We ran r2SCAN+rVV10 on Na2UO4 (P2/m) and found that its bulk modulus K is 37 GPa. We ran r²SCAN on Sc8SbO32As7 (I-42m) and found that its bulk modulus K is 161 GPa. We ran r²SCAN on Sc3SnN (Pm-3m) and found that its bulk modulus K is 116 GPa. We ran PET-OMat-S (machine-learned potential) on SnCuSr (P4/nmm) and found that its bulk modulus K is 42 GPa. We ran GGA-PBEsol on Zr6CBi (R-3) (on the lattice of Zr6CSb) and found that its bulk modulus K is 117 GPa. When SrPt5Si12 (C2/m) is calculated with r²SCAN, the bulk modulus K is 144 GPa. We ran r²SCAN on GaFe4V3 (Im-3m) and found that its bulk modulus K is 127 GPa. We ran r²SCAN on ScRb2F5 (C2/m) and found that its bulk modulus K is 34 GPa. When TiPrGe (P4/nmm) is calculated with r²SCAN, the bulk modulus K is 73 GPa. We ran r²SCAN on Al4HfSc (F-43m) and found that its bulk modulus K is 112 GPa. We ran r²SCAN on MnNbGe (P-62m) and found that its bulk modulus K is 153 GPa. We ran GGA-PBEsol on Ra4TeSH4 (Cmmm) and found that its bulk modulus K is 34 GPa.